Calculated properties

At the optB86b-vdW level, a neutral Ga-on-Pt antisite in Rh3PtGa2 [P2/m] (24-atom cell) shows an electronic DOS in a window of about ±0.4 eV centered on the Fermi energy of 0.656 states/eV per atom.
At the LDA level, WCu6Al5 [Cmmm, No. 65] shows an electronic DOS in a window of about ±0.4 eV centered on the Fermi energy of 0.391 states/eV per atom.
At the r2SCAN+rVV10 level, WHf3Se8 [P-6m2] (on the lattice of WHf3S8) shows an electronic DOS in a window of about ±0.4 eV centered on the Fermi energy of 0.189 states/eV per atom.
According to r2SCAN+rVV10+SOC, N substituting for C (site 4 of 5) in Nb4W2C5 [C2] (1 in 15) has an electronic DOS in a window of about ±0.4 eV centered on the Fermi energy of 0.400 states/eV per atom.
At the r2SCAN+SOC level, Sr2RhZn [R3m, No. 160] shows an electronic DOS in a window of about ±0.4 eV centered on the Fermi energy of 0.584 states/eV per atom.
According to r2SCAN+SOC, the Sc_Ca defect in Ca2NbNi3As4 [C222, No. 21] (1 out of 6) has an electronic DOS in a window of about ±0.4 eV centered on the Fermi energy of 0.474 states/eV per atom.
According to rVV10, NbPt4Se8Te2 [P3m1, No. 156] (+0.8% isotropic strain within the (0001) plane) has an electronic DOS in a window of about ±0.4 eV centered on the Fermi energy of 0.401 states/eV per atom, a strain energy of 1.295 meV atom⁻¹ and an avg. in-plane stress (+ = tension) of 1.023 GPa.
At the HSE06 level, Sc2HfZr2Co2 [P1, No. 1] (-2% strain applied along the [100] axis) shows an electronic DOS in a window of about ±0.4 eV centered on the Fermi energy of 0.824 states/eV per atom.